Computed values

According to r2SCAN+U, MnF2 in Pa-3 has a net moment of 0.00 μB/formula unit. At the r2SCAN level, tetragonal Y2BiO4I in P4/mmm shows a net magnetic moment of 0.00 μB/formula unit.